Computed values

formula & symmetry & method & result \\
\hline
Sc$_2$Ni$_6$B & R$\bar{3}$m & r2SCAN & energy above hull 0.0 meV/atom; cohesive energy 5.17 eV/atom; states at Fermi level 0.50 per eV per atom; unenhanced Sommerfeld coefficient 10.62 mJ/(mol K²); density 7.10 g/cm³ \\
Ta4Mo5 & I4/mmm & r2SCAN & energy above hull 79 meV/atom; cohesive energy 6.78 eV/atom; states at Fermi level 0.51 per eV per atom; unenhanced Sommerfeld coefficient 10.80 mJ/(mol K²); density 13.4 g/cm³; formation energy with spin-orbit coupling -0.124 eV/atom \\